Simulation summary

r2SCAN predicts that Zr3NbRu4 (Pmmm) has a permittivity at 633 nm (ε1) of 8.0 and a permittivity at 633 nm (ε2) of 26.